{"formula": "MnTi(PO4)2", "sg": "P21/m", "case": "evaluated at temperature T = 600 K", "xc": "r²SCAN+U", "lattice thermal conductivity [W/(m K)]": 2.9, "isotopically pure lattice thermal conductivity [W/(m K)]": 2.9, "lattice thermal conductivity in 100 nm grains [W/(m K)]": 2.4, "lattice thermal diffusivity [mm²/s]": 1.0, "isochoric heat capacity [MJ/(m³ K)]": 2.94, "heat capacity weighted anharmonic linewidth percent of frequency": 3.9}
{"formula": "CaY2O4", "sg": "Pnma", "xc": "r²SCAN", "electron density of states mass [m_e]": 0.97, "effective density of conduction states at 300 K [per cm³]": 2.4e+19, "distance to the next conduction band [eV]": 0.34, "hole mass [m_e]": 3.5, "hole density of states mass [m_e]": 3.9, "effective density of valence states at 300 K [per cm³]": 1.9e+20}
{"formula": "BaMn(PO4)ClF", "sg": "P21/c", "xc": "r²SCAN+U", "electrons per atom (filled shells, Ba 5p)": 6.0, "band centre from the valence band top (filled shells, Ba 5p) [eV]": -10.48, "electrons per atom (filled shells, Mn 3d)": 4.9, "band centre from the valence band top (filled shells, Mn 3d) [eV]": -3.66, "electrons per atom (filled shells, P 3p)": 1.0, "band centre from the valence band top (filled shells, P 3p) [eV]": -5.78}
{"formula": "BaS2", "sg": "C2/c", "case": "F substitutional on S", "xc": "DD-RSH-CAM", "transition level above valence band (+1/-1) [eV]": 1.57, "transition level below conduction band (+1/-1) [eV]": 1.90}
{"formula": "C14H10CuN2O11Sr", "sg": "P-1", "xc": "r²SCAN+rVV10", "energy above hull [meV/atom]": 158, "cohesive energy [eV/atom]": 5.34, "density [g/cm³]": 2.39}
{"formula": "Wadsley–Roth Nb12WO33", "case": "p-type conduction", "xc": "r²SCAN + spin-orbit coupling", "remark": "The holes are so heavy that they may hop rather than move in bands, which the calculation assumes", "Seebeck coefficient at 600 K (doping 1e+18 per cm³) [μV/K]": 769, "Seebeck coefficient at 600 K (doping 1e+19 per cm³) [μV/K]": 571, "Seebeck coefficient at 600 K (doping 1e+20 per cm³) [μV/K]": 373, "Seebeck coefficient at 600 K (doping 1e+21 per cm³) [μV/K]": 183}
{"formula": "Rb3GaP2", "sg": "Ibam", "xc": "r²SCAN+rVV10", "formation energy [eV/atom]": -0.5}
{"formula": "ThPtSn", "sg": "F-43m", "xc": "AMSET without the carriers' screening of phonons (r²SCAN's bands fitted to HSE06's, with spin-orbit coupling)", "mobility of holes at 600 K by AMSET [cm²/(V s)]": 168, "peak power factor with holes at 600 K by AMSET [μW/(cm K²)]": 175.6, "Seebeck coefficient with 10¹⁹ holes per cm³ at 600 K by AMSET [μV/K]": 470, "peak figure of merit with holes at 600 K for an assumed lattice": 3.00, "mobility of holes at 600 K by AMSET along the second-best axis [cm²/(V s)]": 168, "rate at which polar phonons scatter holes in the pure crystal at 600 K [per ps]": 17.0}
{"formula": "AgPdSe2", "sg": "R3m", "xc": "r²SCAN", "resistivity times mean free path along worst axis [×10⁻¹⁶ Ω m²]": 16.4}
{"formula": "BaMn3Ti18O38", "sg": "P-1", "xc": "r²SCAN+U shifted to the HSE06 gap", "refractive index at 589 nm (at 52° from a)": 1.98, "refractive index at 589 nm (at 25° from c)": 2.26, "refractive index at 589 nm (at 34° from b)": 2.34}
{"formula": "HfNiCu4", "sg": "F-43m", "xc": "r²SCAN", "bulk modulus [GPa]": 172}
{"formula": "NZP (NaZr2(PO4)3)", "case": "CB electrons", "xc": "HSE06 + spin-orbit coupling", "remark": "The electrons are so heavy that they may hop rather than move in bands, which the calculation assumes", "Seebeck coefficient at 600 K (doping 1e+18 per cm³) [μV/K]": -771, "Seebeck coefficient at 600 K (doping 1e+19 per cm³) [μV/K]": -572, "Seebeck coefficient at 600 K (doping 1e+20 per cm³) [μV/K]": -374, "Seebeck coefficient at 600 K (doping 1e+21 per cm³) [μV/K]": -177}
{"formula": "fcc Ag(100)/tetragonal Cu2WS4(001) contact", "xc": "r²SCAN+rVV10 with HSE06 band edges", "remark": "this method failed a lab check: a barrier's change between two metals on one substrate", "electron barrier [eV]": 0.480, "hole barrier [eV]": 1.82}
{"formula": "YSc3O6", "sg": "Ia-3", "case": "Mg substitutional on Y", "xc": "DD-RSH-CAM", "emission width at 300 K (electron capture at charge 0) [eV]": 0.79}
{"formula": "KEr(SeO4)2", "sg": "P-3", "xc": "r²SCAN", "remark": "4f levels left out", "energy above hull [meV/atom]": 0.0, "density [g/cm³]": 4.11}
{"formula": "KCuTe", "sg": "P63/mmc", "xc": "HSE", "computed widest gap near the Fermi level [eV]": 1.679, "computed gap between filled and empty levels [eV]": 1.679}